Simulation summary

| Compound | Space group | Case | Theory | Remark | Result |
|---|---|---|---|---|---|
| amorphous La40O60 | - | Ti interstitial, site-averaged | HSE | this method failed its lab check; a learned potential made the glass | transition level above valence band (+1/0) 4.10 eV; transition level below conduction band (+1/0) 0.68 eV; transition level above valence band (+4/+2) 3.52 eV; transition level below conduction band (+4/+2) 1.26 eV; transition level above valence band (+3/+1) 3.86 eV; transition level below conduction band (+3/+1) 0.92 eV |
| hafnium indium carbide MAX phase | - | - | PBEsol + SOC | - | plasma energy 4.0 eV; root mean square Fermi speed 0.65 ×10⁶ m/s; coupling weighted logarithmic mean phonon energy 19 meV; coupling weighted root mean square phonon energy 31 meV; lambda times mean square phonon energy 150 meV²; phonon energy below which half of lambda lies 17 meV |
| BaMo4O8(PO4)2 | I-42m | native Ba interstitial | r²SCAN with HSE06 band edges | further charges may be stable | zero phonon line (hole capture at charge +1) 2.20 eV; relaxation energy (hole capture at charge +1) 0.33 eV; mean phonon energy (hole capture at charge +1) 76 meV; lower bound on the Huang Rhys factor (hole capture at charge +1) 4.3; classical barrier to nonradiative capture (hole capture at charge +1) 2.67 eV; emission peak if radiative (hole capture at charge +1) 1.87 eV |
| K3Ni2PaO6 | C2/m | - | r²SCAN+U shifted to the HSE06 gap | - | refractive index at 589 nm (perpendicular to the ab plane) 1.85; refractive index at 589 nm (along b) 1.94; refractive index at 589 nm (along a) 1.94 |
| RhZnAl2 | I-4m2 | - | r²SCAN | - | wavelength (dip in reflectance) 390 nm; reflectance (dip in reflectance) 41 % |
| cubic AuCaBi | - | - | MACE-MPA-0 (machine-learned potential) | - | lowest optical phonon at the zone centre (negative if imaginary) 89.08 cm⁻¹ |
| CoPt6Zn | P4/mmm | - | r²SCAN | - | volume 15 Å³ per atom |
| CrTeSe4 | P2/m | - | r²SCAN+rVV10 | - | plasma frequency 1.73 eV; rms Fermi velocity 3.14 ×10⁵ m/s; resistivity times mean free path 56.5 ×10⁻¹⁶ Ω m²; lowest plasma frequency 1.43 eV; highest plasma frequency 2.07 eV; resistivity times mean free path along best axis 40.4 ×10⁻¹⁶ Ω m² |
| Ca2VO3 | P-3m1 | (10-12) face, outermost layer Ca2VO3, subsurface Ca2VO3 | r²SCAN+U | - | moment within spheres of topmost atoms (V) 2.17 μB |
| Sr4Ir2In3 | C2/m | - | r²SCAN | metallic, and in good metals electrons carry most of the heat | bulk over shear modulus 1.90; longitudinal sound speed 3.15 km/s; transverse sound speed 1.75 km/s; mean sound speed 1.95 km/s; Debye temperature 188 K; minimum lattice thermal conductivity 0.39 W/(m K) |
| aluminium trifluoride | Im-3 | - | r²SCAN | without LO-TO splitting | highest zone-center phonon frequency 673 cm⁻¹ |
| Cd2PdPtH8 | C2/m | - | PET-MAD-S 1.6 (machine-learned potential) | - | lowest optical phonon at the zone centre (negative if imaginary) 44.77 cm⁻¹ |